First-principles data

We ran r²SCAN on YPd$_4$Ag in No. 216 and found that its reflectance at a wavelength of 450 nm is 58 %, its reflectance at a wavelength of 550 nm is 56 %, its reflectance at a wavelength of 633 nm is 57 % and its reflectance at a wavelength of 650 nm is 57 %.